DFT results

CIrMn3 [Pm-3m, cubic] by DFT-r2SCAN => total magnetic moment per atom 0.00 Bohr magnetons per atom
anti-CdCl2-type CY2 by B3LYP => total magnetic moment per atom 0.00 Bohr magnetons per atom